Calculated properties

formula & space group & functional & result & experiment \\
\hline
MgAuO2 & Cmmm & r²SCAN & vibrational contribution to the entropy at 50 K 6.8 J/(mol K); vibrational contribution to the entropy at 100 K 22.8 J/(mol K); vibrational contribution to the entropy at 200 K 56.8 J/(mol K); vibrational contribution to the entropy at 298 K 85.6 J/(mol K); vibrational contribution to the entropy at 600 K 146.8 J/(mol K); vibrational contribution to the entropy at 1000 K 195.6 J/(mol K) & - \\
stoichiometric Cu$_{2}$Al$_{3}$ & - & r²SCAN & volume change on formation from the elements 2.93 %; ΔH$_{f}$ -93.0 kJ/mol; energy relative to the lowest-energy decomposition products -0.90 kJ/mol; modulus of elasticity in tension 168 GPa; volume modulus of elasticity 118 GPa; shear modulus (μ) 67 GPa & - \\
InNbTaC & #164 & r²SCAN & distance to the convex hull 30 meV/atom; cohesive energy per atom 6.59 eV per atom; electronic density of states at the Fermi level N(E$_{F}$) 0.41 per eV per atom; γ$_{bare}$ 3.92 mJ/(mol K²); density 10.62 g/cm3; formation energy per atom including spin-orbit coupling -0.498 eV per atom & - \\
AlIr$_{5}$Sc$_{4}$ & #123 & r²SCAN & distance to the convex hull 23 meV/atom; cohesive energy per atom 6.62 eV per atom; electronic density of states at the Fermi level N(E$_{F}$) 0.16 per eV per atom; γ$_{bare}$ 3.8 mJ/(mol K²); density 12.18 g/cm3; formation energy per atom including spin-orbit coupling -1.068 eV per atom & - \\
NiCoCr & #44 & r²SCAN & distance to the convex hull 158 meV/atom; cohesive energy per atom 4.15 eV per atom; electronic density of states at the Fermi level N(E$_{F}$) 0.81 per eV per atom; γ$_{bare}$ 5.73 mJ/(mol K²); density 8.32 g/cm3 & NiCoCr (fcc, Fm-3m): density 8.295 g/cm³ (polycrystal) \\
MoTa$_{7}$ & #166 & r²SCAN & distance to the convex hull 23 meV/atom; cohesive energy per atom 7.71 eV per atom; electronic density of states at the Fermi level N(E$_{F}$) 1.06 per eV per atom; γ$_{bare}$ 19.92 mJ/(mol K²); density 15.98 g/cm3; formation energy per atom including spin-orbit coupling -0.046 eV per atom & - \\
AuIrTa & #44 & r²SCAN & distance to the convex hull 64 meV/atom; cohesive energy per atom 6.54 eV per atom; electronic density of states at the Fermi level N(E$_{F}$) 0.44 per eV per atom; γ$_{bare}$ 3.09 mJ/(mol K²); density 19.47 g/cm3; formation energy per atom including spin-orbit coupling -0.391 eV per atom & - \\
WFe14Al & P4/mmm & r²SCAN & distance to the convex hull 37 meV/atom; cohesive energy per atom 4.82 eV per atom; electronic density of states at the Fermi level N(E$_{F}$) 0.51 per eV per atom; γ$_{bare}$ 19.2 mJ/(mol K²); density 8.57 g/cm3; formation energy per atom including spin-orbit coupling -0.014 eV per atom & - \\
Y2ScAlN & P4/mmm & r²SCAN & distance to the convex hull 21 meV/atom; cohesive energy per atom 5.21 eV per atom; electronic density of states at the Fermi level N(E$_{F}$) 0.48 per eV per atom; γ$_{bare}$ 5.70 mJ/(mol K²); density 4.34 g/cm3 & - \\
Ga$_{2}$Mn$_{3}$Tb$_{3}$Si & #189 & r²SCAN & heat capacity at 50 K and constant volume 76.5 J/(mol K); heat capacity at 100 K and constant volume 157.5 J/(mol K); heat capacity at 200 K and constant volume 203.4 J/(mol K); heat capacity at 298 K and constant volume 214.2 J/(mol K); heat capacity at 600 K and constant volume 222.3 J/(mol K); heat capacity at 1000 K and constant volume 223.2 J/(mol K) & - \\
V$_{3}$Te$_{2}$ & #139 & r2SCAN+rVV10 & distance to the convex hull 247 meV/atom; cohesive energy per atom 4.22 eV per atom; electronic density of states at the Fermi level N(E$_{F}$) 0.42 per eV per atom; γ$_{bare}$ 4.95 mJ/(mol K²); density 6.83 g/cm3; formation energy per atom including spin-orbit coupling -0.254 eV per atom & - \\
IrCo$_{5}$Zr$_{6}$ & #65 & r²SCAN & distance to the convex hull 0.0 meV/atom; cohesive energy per atom 5.85 eV per atom; electronic density of states at the Fermi level N(E$_{F}$) 0.55 per eV per atom; γ$_{bare}$ 15.5 mJ/(mol K²); density 8.52 g/cm3; formation energy per atom including spin-orbit coupling -0.440 eV per atom & - \\
HfMn$_{3}$Ba$_{4}$O$_{12}$ & #166 & r2SCAN+U & vibrational contribution to the entropy at 50 K 34 J/(mol K); vibrational contribution to the entropy at 100 K 118 J/(mol K); vibrational contribution to the entropy at 200 K 290 J/(mol K); vibrational contribution to the entropy at 298 K 432 J/(mol K); vibrational contribution to the entropy at 600 K 738 J/(mol K); vibrational contribution to the entropy at 1000 K 982 J/(mol K) & - \\
ThTe3 & P21/m & r2SCAN+rVV10 & heat capacity at 50 K and constant volume 56.0 J/(mol K); heat capacity at 100 K and constant volume 83.2 J/(mol K); heat capacity at 200 K and constant volume 95.2 J/(mol K); heat capacity at 298 K and constant volume 97.6 J/(mol K); heat capacity at 600 K and constant volume 99.2 J/(mol K); heat capacity at 1000 K and constant volume 99.6 J/(mol K) & - \\
Ir$_{2}$Ni$_{5}$Co & #55 & r²SCAN & distance to the convex hull 34 meV/atom; cohesive energy per atom 5.26 eV per atom; electronic density of states at the Fermi level N(E$_{F}$) 1.00 per eV per atom; γ$_{bare}$ 18.88 mJ/(mol K²); density 13.08 g/cm3; formation energy per atom including spin-orbit coupling 0.011 eV per atom & - \\
ZrHfO$_{4}$ & #11 & r²SCAN & lowest zone-center optical phonon frequency (negative if imaginary) 86.66 1/cm; orientation-averaged linear thermal expansion coefficient α$_{L}$(300 K) 6.590 ×10⁻⁶ K⁻¹; Grüneisen coefficient at a temperature of 300 K 1.270; isobaric heat capacity C$_{p}$ at T = 300 K 112.26 J/(mol K); S at 298.15 K 106.62 J/(mol K) & - \\